{"formula": "Ca4YO(BO3)3 (yttrium calcium oxyborate)", "sg": "#8", "xc": "r²SCAN", "shear modulus [GPa]": 45.1, "E [GPa]": 119, "Poisson's ratio": 0.32, "volumetric mass density [g/cm^3]": 3.29, "bulk modulus of elasticity [GPa]": 109, "universal anisotropy": 0.38, "experiment": "density = 3.31 g/cm³ (single crystal)"}
{"formula": "Ga3Ni12Nb", "sg": "#123", "xc": "r²SCAN", "Nb 4d projected DOS at the Fermi level (states/eV per Nb atom)": 0.22, "Ni 3d projected DOS at the Fermi level (states/eV per Ni atom)": 0.57, "Ga 4s projected DOS at the Fermi level (states/eV per Ga atom)": 0.054, "Ga 4p projected DOS at the Fermi level (states/eV per Ga atom)": 0.097}
{"formula": "ZnSc2Nb3", "sg": "#123", "case": "with the lattice vectors of Zr3Sc2Zn", "xc": "PET-OMat-S (machine-learned potential)", "lowest zone-center optical phonon frequency (negative if imaginary) [1/cm]": 72.68}
{"formula": "Te77Ge14Sb9 glass", "xc": "r2SCAN with HSE06's shift", "remark": "a learned potential made the glass", "refractive index at a wavelength of 1550 nm": 4.736}